Formula	Symmetry	System	Method	Result	observed
trigonal intermetallic LiRh2Al3	No. 164	-	r2SCAN	mass per unit volume 6.10 g/cc; signed distance to the hull of all other phases (positive above) 11 meV atom⁻¹; cohesion energy 4.75 eV per atom; electronic density of states at the Fermi level N(E_F) 0.34 per eV per atom	-
CaFeN2	I-42d	-	r2SCAN	mass per unit volume 4.16 g/cc; signed distance to the hull of all other phases (positive above) 118 meV atom⁻¹; cohesion energy 4.63 eV per atom; electronic density of states at the Fermi level N(E_F) 0.31 per eV per atom	-
orthorhombic Cs2Pt2CrS4 (cesium platinum chromium sulfide)	No. 63	-	PBE	mass per unit volume 5.44 g/cc; signed distance to the hull of all other phases (positive above) 23 meV atom⁻¹; cohesion energy 3.99 eV per atom	-
orthorhombic CdMn2O3 (cadmium manganese oxide)	No. 36	-	r²SCAN+U	mass per unit volume 5.24 g/cc; signed distance to the hull of all other phases (positive above) 34 meV atom⁻¹	-
tetragonal lithium sodium sulfate (NaLiSO4)	No. 82	-	r2SCAN	mass per unit volume 2.52 g/cc; signed distance to the hull of all other phases (positive above) 24 meV atom⁻¹; cohesion energy 4.41 eV per atom	NaLiSO4 (hexagonal, P31c): density 2.54 g/cm³
triclinic MnCrO2(OH)2	No. 1	-	r²SCAN+U	mass per unit volume 4.47 g/cc	-
monoclinic NaVMoO6 (sodium vanadium molybdenum oxide)	No. 8	-	r²SCAN+rVV10	mass per unit volume 3.90 g/cc; cohesion energy 5.58 eV per atom	-
rhombohedral CaAgBr3 (calcium silver bromide)	No. 161	-	r²SCAN+rVV10	mass per unit volume 4.42 g/cc; signed distance to the hull of all other phases (positive above) 21 meV atom⁻¹; cohesion energy 3.50 eV per atom	-
monoclinic intermetallic LiCa2AlSn2	No. 11	treated as non-magnetic	PBE	mass per unit volume 3.87 g/cc; cohesion energy 3.06 eV per atom; electronic density of states at the Fermi level N(E_F) 0.18 per eV per atom	-
ScBe2C2	P-3m1	-	r2SCAN	mass per unit volume 3.17 g/cc; signed distance to the hull of all other phases (positive above) 111 meV atom⁻¹; cohesion energy 5.71 eV per atom; electronic density of states at the Fermi level N(E_F) 0.35 per eV per atom	-
Ta2O5	C2	-	r²SCAN+rVV10	mass per unit volume 9.62 g/cc; signed distance to the hull of all other phases (positive above) 401 meV atom⁻¹; cohesion energy 7.15 eV per atom	Ta2O5 (orthorhombic): density 8 g/cm³; Ta2O5 (rhombic): cohesive energy 7.1745 eV per atom (0 K)
tetragonal Ca5GaSi2 (calcium gallium silicide)	No. 140	-	r2SCAN	mass per unit volume 2.44 g/cc; cohesion energy 3.34 eV per atom	-